formula	space group	case	method	remark	result	lab value
Fe1 Nb1 O3	R-3c	-	GGA-PBEsol	-	reflectivity R(λ = 589 nm) 20.98 %; index of refraction n for 589 nm light 1.855; extinction coefficient κ (λ = 589 nm) 1.113; index of refraction n for 193 nm light 1.940; extinction coefficient κ (λ = 193 nm) 1.205	-
BaLaTi2N5	P4/mmm	+0.5% uniaxial strain along [001]	r²SCAN	-	reflectivity R(λ = 589 nm) 21.40 %; index of refraction n for 589 nm light 2.550; extinction coefficient κ (λ = 589 nm) 0.612; index of refraction n for 193 nm light 1.969; extinction coefficient κ (λ = 193 nm) 1.271	-
Al2 Ga4 N5 P1	Cm	at 2 GPa	GGA-PBEsol	-	reflectivity R(λ = 589 nm) 22.34 %; index of refraction n for 589 nm light 2.785; extinction coefficient κ (λ = 589 nm) 0.135; index of refraction n for 193 nm light 2.712; extinction coefficient κ (λ = 193 nm) 1.956	-
Al1 Cu4	P213	+3% biaxial strain in the (001) plane	r²SCAN	-	reflectivity R(λ = 589 nm) 66.58 %; index of refraction n for 589 nm light 2.396; index of refraction n for 193 nm light 1.103; extinction coefficient κ (λ = 193 nm) 1.731	-
C1 Mg1 Ti3	Pm-3m	-	r²SCAN	-	reflectivity R(λ = 589 nm) 56.99 %; index of refraction n for 589 nm light 3.089; extinction coefficient κ (λ = 589 nm) 3.465; index of refraction n for 193 nm light 1.484; extinction coefficient κ (λ = 193 nm) 2.373	-
rutile TiO2	P42/mnm	-	r²SCAN	doubtful: two programs disagree under PBEsol	reflectivity R(λ = 589 nm) 23.80 %; index of refraction n for 589 nm light 2.905; extinction coefficient κ (λ = 193 nm) 1.096	refractive index = 2.616 (rutile, at 589 nm, lower of two principal indices)
H2Ca2O3	P-3m1	+1.6% uniaxial strain along [11-20]	HSE06+BSE	-	reflectivity R(λ = 589 nm) 8.764 %; index of refraction n for 589 nm light 1.841	-
Pt5Al6	Immm	on the lattice of Ni5Al6	GGA-PBEsol	-	reflectivity R(λ = 589 nm) 52.81 %; index of refraction n for 589 nm light 2.287; extinction coefficient κ (λ = 589 nm) 2.930; index of refraction n for 193 nm light 2.035; extinction coefficient κ (λ = 193 nm) 1.523	-
Ge2 Ir1 Ni1	Pmc21	1 + 1 superlattice	MVS	-	reflectivity R(λ = 589 nm) 49.33 %; index of refraction n for 589 nm light 3.545; extinction coefficient κ (λ = 589 nm) 2.707; index of refraction n for 193 nm light 1.878; extinction coefficient κ (λ = 193 nm) 2.472	-
KNaLiAu3P2	R3m	-	HSE	doubtful	reflectivity R(λ = 589 nm) 43.60 %; extinction coefficient κ (λ = 589 nm) 2.290	-
HfNbMn2	P4/mmm	-	GGA-PBEsol	-	reflectivity R(λ = 589 nm) 61.35 %; index of refraction n for 193 nm light 1.099	-
Al1 Cu2 Sc2	P4/mbm	on the lattice of Sc2Cu2In	r²SCAN	-	reflectivity R(λ = 589 nm) 57.51 %; index of refraction n for 589 nm light 2.728; extinction coefficient κ (λ = 589 nm) 3.432; index of refraction n for 193 nm light 1.309; extinction coefficient κ (λ = 193 nm) 2.194	-
Al6 As1 N2 P3	P3m1	-	GAM	-	reflectivity R(λ = 589 nm) 24.58 %; index of refraction n for 589 nm light 2.962; extinction coefficient κ (λ = 589 nm) 0.110; index of refraction n for 193 nm light 1.841; extinction coefficient κ (λ = 193 nm) 2.514	-
Ba3 O4 Zn1	Amm2	-	HSE	-	reflectivity R(λ = 589 nm) 9.180 %; index of refraction n for 589 nm light 1.869; extinction coefficient κ (λ = 589 nm) 0.000; index of refraction n for 193 nm light 2.263; extinction coefficient κ (λ = 193 nm) 0.710	-
Cr4 Mo3	C2/m	+0.75% biaxial strain in the (001) plane	GGA-PBEsol	-	reflectivity R(λ = 589 nm) 63.41 %; index of refraction n for 589 nm light 3.754; extinction coefficient κ (λ = 589 nm) 4.294; index of refraction n for 193 nm light 0.829; extinction coefficient κ (λ = 193 nm) 2.647	-